First-principles data

| compound | space group | method | result |
|---|---|---|---|
| gallium oxide | #148 | GGA-PBEsol | unit-cell volume (hexagonal axes, Z = 6) 305.2 Å³ |
| Cu2Ge | #189 | GGA-PBEsol | volume of the conventional unit cell 122.1 Å³; number of atoms in the cell 9; volume per atom 13.57 Å³ |
| CsK2TlCl4 | P2/m | r2SCAN+SOC | volume of the conventional unit cell 275.0 Å³; number of atoms in the cell 8 |
| Mg2InGa8 | #123 | r²SCAN | unit cell volume (Z = 1) 211.1 Å³; volume per atom 19.19 Å³ |
| Y5LiIn4 | #123 | GGA-PBEsol | volume of the unit cell (10 atoms) 251.1 Å³ |
| Pb2SeTe | #10 | HSE06 | volume of the unit cell 383.3 Å³; number of formula units Z 3 |
| Ag2PdF6 | #164 | r2SCAN+rVV10 | unit cell volume 109.5 Å³; number of formula units Z 1 |
| CS2 | Pbcn | HSE06+D3 | cell volume V 363.9 Å³; number of formula units Z 4 |
| PdNiCuAl | #119 | TPSS | volume of the unit cell 100.5 Å³; number of formula units Z 2; volume per atom 12.56 Å³ |
| WOsIr | #141 | GGA-PBEsol | unit cell volume (Z = 8) 347.5 Å³ |
| germanium diarsenide | #26 | optB86b-vdW | volume of the unit cell (Z = 4) 300.2 Å³ |
| Ag3Ru4Te8Cl3 | #31 | r²SCAN | cell volume (Z = 2) 810.7 Å³ |
| SbS2 | #12 | rev-vdW-DF2 | volume of the conventional unit cell (Z = 8) 561.9 Å³ |
| NbRuMo4 | Cmmm | r²SCAN | conventional cell volume (12 atoms) 188.0 Å³; volume per atom 15.66 Å³ |
| L12 TiRh3 | - | r²SCAN | cell volume (4 atoms) 55.76 Å³ |
| Sc2AuZn16 | #160 | r²SCAN | unit cell volume (hexagonal axes, 57 atoms) 857.9 Å³ |